1. Zr3ZnC2 in P63/mmc: r²SCAN interband ε2 (0.5 eV) 65, interband ε2 (0.75 eV) 39, interband ε2 (1 eV) 32, interband ε2 (1.25 eV) 24, interband ε2 (1.5 eV) 17, interband ε2 (2 eV) 7.4
2. Sr2Au4Zn3Si in P-4m2: r²SCAN interband ε2 (0.5 eV) 87, interband ε2 (0.75 eV) 54, interband ε2 (1 eV) 40, interband ε2 (1.25 eV) 36, interband ε2 (1.5 eV) 32, interband ε2 (2 eV) 21
3. Mo$_{5}$Mn in Cmmm: r²SCAN interband ε2 (0.5 eV) 86, interband ε2 (0.75 eV) 66, interband ε2 (1 eV) 56, interband ε2 (1.25 eV) 53, interband ε2 (1.5 eV) 45, interband ε2 (2 eV) 30
4. ZrNb in Pmmn: r²SCAN interband ε2 (0.5 eV) 122, interband ε2 (0.75 eV) 82, interband ε2 (1 eV) 51, interband ε2 (1.25 eV) 37, interband ε2 (1.5 eV) 31, interband ε2 (2 eV) 19
5. Ba$_{5}$Au$_{2}$O$_{2}$ in C2/m: r2SCAN+rVV10 interband ε2 (0.5 eV) 37, interband ε2 (0.75 eV) 26, interband ε2 (1 eV) 16, interband ε2 (1.25 eV) 13, interband ε2 (1.5 eV) 9.9, interband ε2 (2 eV) 4.9
6. YPtAs in P63/mmc: r²SCAN interband ε2 (0.5 eV) 9.5, interband ε2 (0.75 eV) 35, interband ε2 (1 eV) 20, interband ε2 (1.25 eV) 19, interband ε2 (1.5 eV) 20, interband ε2 (2 eV) 14
7. ScMgZn$_{2}$ in P6$_{3}$/mmc: r²SCAN interband ε2 (0.5 eV) 27, interband ε2 (0.75 eV) 32, interband ε2 (1 eV) 31, interband ε2 (1.25 eV) 31, interband ε2 (1.5 eV) 26, interband ε2 (2 eV) 17
8. HfTiSnC in P$\bar{3}$m1: r²SCAN interband ε2 (0.5 eV) 35, interband ε2 (0.75 eV) 33, interband ε2 (1 eV) 22, interband ε2 (1.25 eV) 18, interband ε2 (1.5 eV) 18, interband ε2 (2 eV) 16